r²SCAN+rVV10 predicts that Imm2 Cu2GeTe3(101)/Pmn21 Cu2CdSiSe4(110) (remark: this method failed a lab check: work of separation) has a work of interfacial separation of 0.44 J/m^2.
r²SCAN+rVV10 gives Cmcm Pd3S(001)/I41/amd TiO2(101) (remark: this method failed a lab check: work of separation) a work of interfacial separation of 0.78 J/m^2.
r²SCAN+rVV10 predicts that Fm-3m PbTe(100) on P42/mmc PtS(101) has a work of interfacial separation of 0.825 J/m^2, a d_min (film–substrate) of 2.68 Å and a dipole potential step across the interface of -0.952 eV.
r²SCAN+rVV10 gives P63/mmc Pt2B(0001)/P42/nmc HfO2(001) (remark: this method failed a lab check: work of separation) a work of interfacial separation of 1.44 J/m^2.